Calculated properties

According to r²SCAN+rVV10, Al3AgNi2 (space group P3m1, trigonal) has a conventional cell volume of 82.03 Å³ and a number of atoms in the cell of 6.

At the DFT (PBEsol) level, Ti3Nb2C2N3 (space group I4/mmm) shows a conventional cell volume of 201.0 Å³ and a number of atoms in the cell of 20.

At the DFT (PBEsol) level, thortveitite-type In2Si2O7 shows a conventional cell volume of 263.5 Å³, a number of formula units Z of 2 and a volume per atom of 11.98 Å³.

At the PET-OMat-S (machine-learned potential) level, Mn2MoB4 (space group Immm, orthorhombic) shows a conventional cell volume of 119.3 Å³, a number of formula units Z of 2 and a volume per atom of 8.518 Å³.